Computed values

* Mg5CdS2Se4 in P1: PET-MAD-S 1.6 (machine-learned potential) cell volume per atom 25 A^3/atom